First-principles data

compound; symmetry; method; remark; antiferromagnetic ordering temperature in the absence of 4f moments [K]; mean-field ordering temperature excluding 4f moments [K]; θCW without 4f moments [K]; magnon bandwidth [meV]; maximum spin-wave velocity [km/s]
orthorhombic CoDySi; Pnma, No. 62; r²SCAN; The state that began with all its spins parallel has moments of quite other sizes, and lies 31 meV per spin above this order in r2SCAN, which is far less than in the model. So its spins don't follow the model, and none of these values can be relied on; 234; 311; -253; 355; 94